Calculated properties

We ran r²SCAN+U on thallium manganese vanadium fluoride (TlMnVF6) [C2, monoclinic] and found that its magnetic moment per atom is 0.78 Bohr magnetons per atom.
We ran r²SCAN+rVV10 on CrPSe3S [C2/m, monoclinic] and found that its average Bader charge of Cr is 1.28 e, its average Bader charge of P is 0.71 e, its average Bader charge of Se is -0.40 e and its average Bader charge of S is -0.78 e.
When 1T-VS2 [P-3m1] is calculated with r2SCAN, the DOS near E_F (about ±0.2 eV) is 0.729 states/eV per atom and the mean Fermi velocity ⟨v_F⟩ is 3.101 10⁵ m/s.
We ran PBEsol on MgCd3SeTe3 [Pmm2] (remark: doubtful) and found that its average ε_∞ is 7.788 and its isotropically averaged refractive index n(λ → ∞) is 2.791.
We ran r²SCAN with HSE06 band edges on Cl on O's site in CaBi2O4 [C2/c] (site 8f at 0.1 0.06 0.28, in the growth that favours it most) and found that its defect formation energy at mid-gap is 0.84 eV.
We ran r²SCAN+rVV10 on Rb2VSe3 [C2/m] and found that its largest sphere-integrated spin magnetic moment is 0.49 μB.
We ran r²SCAN+rVV10 on C10H22Br2N2 [C2/c, monoclinic] and found that its 2p orbital population per C atom (occupied states) is 3.0, its mean energy of the filled carbon 2p states measured from the valence band edge is -4.81 eV, its 1s orbital population per H atom (occupied states) is 0.7, its mean energy of the filled hydrogen 1s states measured from the valence band edge is -5.25 eV, its 2p orbital population per N atom (occupied states) is 3.6 and its mean energy of the filled nitrogen 2p states measured from the valence band edge is -7.53 eV.
When scandium indium sulfide (ScInS3) [Cmc2_1, orthorhombic] is calculated with HSE06+D3, the calculated minimum direct energy gap is 2.56 eV, the ρ_calc is 3.97 g/cm³ and the signed distance to the hull of all other phases (positive above) is 78 meV/atom.
We ran the Bethe-Salpeter equation (on r²SCAN's bands) on HBr phase III [Cmc2_1, orthorhombic] and found that its E_b^BSE (lowest singlet exciton) is 1.486 eV, its energy of the lowest singlet exciton relative to the lowest triplet is 673.0 meV, its total oscillator strength density of the lowest-lying bright exciton is 20.13 per nm³, its energy difference ΔE between the first non-dark singlet state and the lowest singlet state is 0.000 meV and its energy separation from S_1 to the first bright excitonic state is 703 meV.
When EuC2O2N2 [R3c, rhombohedral] is calculated with r2SCAN, the E_form is -1.33 eV/atom.
When ZnCoCm2O6 [R-3, rhombohedral] is calculated with HSE06, the calculated minimum direct energy gap is 2.67 eV and the calculated band gap including spin-orbit coupling is 2.14 eV.
We ran r²SCAN+U on magnesium vanadium oxide (Mg9V10O24) [P-1, triclinic] and found that its elastic stiffness constant C24 is -16.6 GPa, its elastic stiffness constant C25 is 0.4 GPa, its elastic stiffness constant C26 is 6.8 GPa, its elastic stiffness constant C34 is -4.0 GPa, its elastic stiffness constant C35 is -3.0 GPa and its elastic stiffness constant C36 is -1.8 GPa.